Computed values

DFT (r2SCAN) run on Ni3Mn (Cmmm, orthorhombic) finished: unscreened plasma energy of free electrons = 6.37 eV, least unscreened plasma energy over polarisations = 6.23 eV, lowest plasmon = 7.38 eV, plasmonic quality −ε1/ε2 at 633 nm = 0.27, sunlight absorbed by an opaque piece = 35 %, daylight through a 10 nm film = 24 %
r2SCAN + spin-orbit coupling run on LiSi2B (P4_2/nmc, tetragonal), conduction electrons finished: Seebeck coefficient at 900 K (doping 1e+18 per cm³) = -766 μV/K, Seebeck coefficient at 900 K (doping 1e+19 per cm³) = -572 μV/K, Seebeck coefficient at 900 K (doping 1e+20 per cm³) = -374 μV/K, Seebeck coefficient at 900 K (doping 1e+21 per cm³) = -182 μV/K
DFT (r2SCAN) run on SnScCuSe3 (C2/m, monoclinic) finished: volume = 22.5 Å³/atom
DFT (r2SCAN) run on Zn4HfY3 (P4/mmm, tetragonal) finished: energy of formation = -0.32 eV/atom
DFT (r2SCAN) run on CaZn3Al (I4mm) finished: permittivity at 633 nm (ε1) = -8.6, permittivity at 633 nm (ε2) = 12
r2SCAN with HSE06 band edges run on SrZn2As2O8 (P2_1/c, monoclinic), O vacancy defect (VO), site 4e at 0.06 0.63 0.62 (remark: further charges may be stable) finished: transition level above valence band (+2/0) = 1.83 eV, transition level below conduction band (+2/0) = 3.25 eV
DFT (r2SCAN) run on Cu3InY2O6 (C2/m, monoclinic), at 12 GPa finished: longest distance from O to its first shell of neighbours = 1.781 Å, change in volume = -7.847 %
DFT (r2SCAN) run on La2CaS4 (I-42d, tetragonal), at 600 K finished: lattice thermal conductivity (a) = 0.98 W/(m K), lattice thermal conductivity (b) = 0.98 W/(m K), lattice thermal conductivity (c) = 0.90 W/(m K)
DFT (r2SCAN) run on Rh2VIn (P4/mmm) finished: electrons per atom (filled shells, Rh 4d) = 8.3, band centre from the Fermi level (filled shells, Rh 4d) = -2.94 eV, electrons per atom (filled shells, V 3d) = 3.7, band centre from the Fermi level (filled shells, V 3d) = -2.37 eV, electrons per atom (filled shells, In 5s) = 1.0, band centre from the Fermi level (filled shells, In 5s) = -6.86 eV
DFT (LDA) run on Ti2HfZr3Ge2P (Amm2, orthorhombic) finished: density of states within about 0.4 eV of the Fermi level = 0.498 states/eV per atom
r2SCAN+rVV10 run on amorphous Si56Mg44 oxynitride with 21% N (remark: a learned potential made the glass) finished: Cahill-Pohl minimum thermal conductivity at 300 K = 1.3 W/(m K), Cahill-Pohl minimum thermal conductivity at high temperature = 1.7 W/(m K), longitudinal speed of sound = 7.34 km/s, transverse speed of sound = 4.09 km/s
r2SCAN with HSE06 band edges run on 15R-SiC, interstitial H atom (H(i)), in the growth that favours it most finished: formation energy with Fermi level at valence band top (charge +1) = 1.32 eV, formation energy with Fermi level at valence band top (charge 0) = 3.73 eV, formation energy with Fermi level at valence band top (charge -1) = 4.98 eV
r2SCAN + spin-orbit coupling run on Ba4ZrTi3O12 (R-3m), electrons finished: highest power factor over relaxation time (900 K) = 27 ×10¹⁰ W/(m K² s)
r2SCAN+U run on Nb4MnO12 (P1, triclinic), at 600 K finished: lattice thermal conductivity within one 100 nm grain (a) = 2.4 W/(m K), lattice thermal conductivity within one 100 nm grain (b) = 2.4 W/(m K), lattice thermal conductivity within one 100 nm grain (c) = 1.9 W/(m K)
DFT (r2SCAN) run on BaRh2GaP (I4mm) finished: resistivity times mean free path along worst axis = 39.0 ×10⁻¹⁶ Ω m²
DFT (r2SCAN) run on SnPd2Mn (Fm-3m, cubic), Ge atom occupying a Sn lattice site (GeSn), 1 in 8 finished: lattice constant a = 6.365 Å, mean distance from the doped site to its 8 nearest neighbours = 2.655 Å, change in volume per atom = -1.180 %
PBEsol+DMFT run on VCu3Se3Te (R3m, rhombohedral) finished: largest lasting moment of a d shell in the paramagnet = 0.000 μB, largest instantaneous moment of a d shell = 1.820 μB
rVV10 run on Ga2In4Te3Se3 (P3m1, trigonal), neutral Se vacancy defect (VSe) (site 3 of 3), 36-atom cell, from the pure elements finished: defect formation energy = 2.34 eV
hybrid DFT (HSE06) run on amorphous tungsten-oxygen (25 at.% W and 75 at.% O), interstitial Cu atom (Cu(i)) (remark: this method failed its lab check; a learned potential made the glass; the carrier often lies away from the defect) finished: standard deviation over sites of the transition level above valence band (+1/0) = 0.16 eV
HSE06 + spin-orbit coupling run on Zn0.875Hg0.125Se/GaSb0.3125As0.6875, (110) orientation, at the in-plane lattice constant of GaAs (remark: this method failed a lab check: barrier for electrons) finished: electron barrier from the first layer into the second = 0.267 eV
DFT (r2SCAN) run on Ti2MnO6 (Pnnm, orthorhombic) finished: net moment = 0.00 μB/atom
DFT (r2SCAN) run on Ga2Co4Mn2C (I4/mmm, tetragonal) finished: interband ε2 (0.5 eV) = 33, interband ε2 (0.75 eV) = 24, interband ε2 (1 eV) = 24, interband ε2 (1.25 eV) = 23, interband ε2 (1.5 eV) = 17, interband ε2 (2 eV) = 19
DFT (r2SCAN) run on Ga4PtSr (Cmcm, orthorhombic) finished: volume = 19.6 Å³/atom
WC run on Au2Zn2In (I4/mmm) finished: density of states within about 0.4 eV of the Fermi level = 0.315 states/eV per atom
DFT (r2SCAN) run on HfLi2Rb2S4 (C2/m, monoclinic) finished: electrons per atom (filled shells, Rb 4p) = 6.0, band centre from the valence band top (filled shells, Rb 4p) = -10.52 eV, electrons per atom (filled shells, Hf 5d) = 2.5, electrons per atom (filled shells, S 3p) = 5.1, band centre from the valence band top (filled shells, S 3p) = -1.70 eV
DFT (r2SCAN) run on Hf2IrGa3 (Cm) finished: electrons per atom (filled shells, Hf 5d) = 3.0, band centre from the Fermi level (filled shells, Hf 5d) = -2.65 eV, electrons per atom (filled shells, Ir 5d) = 8.0, band centre from the Fermi level (filled shells, Ir 5d) = -3.17 eV, electrons per atom (filled shells, Ga 4s) = 1.0, band centre from the Fermi level (filled shells, Ga 4s) = -7.47 eV
DFT (r2SCAN) run on NaLiB2C2 (P-6m2) finished: energy of formation = -0.27 eV/atom
r2SCAN+U run on FrNiC2O6 (R-3, rhombohedral) finished: energy of formation = -1.50 eV/atom
DFT (r2SCAN) run on SnNiZr half-Heusler, at 600 K finished: lattice thermal conductivity = 8.9 W/(m K), isotopically pure lattice thermal conductivity = 9.3 W/(m K), lattice thermal conductivity in 100 nm grains = 6.7 W/(m K), lattice thermal diffusivity = 4.1 mm²/s, isochoric heat capacity = 2.14 MJ/(m³ K), heat capacity weighted anharmonic linewidth percent of frequency = 1.2
DFT (r2SCAN) run on K3LuGe2O7 (P63/mmc) finished: quadrupole coupling size (Ge) = 34.3 MHz, highest NQR line (Ge) = 5.72 MHz
DFT (r2SCAN) run on Al8Pd4Sr (C2/m, monoclinic), neutral Al vacancy defect (VAl) (10-fold site), 26-atom cell finished: mean outward shift of the defect site's first shell of neighbours = -0.011 Å, largest shift of a host atom = 0.140 Å
PET-OMat-S (machine-learned potential) run on Al3Pt4ErSr2 (P-4m2, tetragonal) finished: energy of formation = -0.98 eV/atom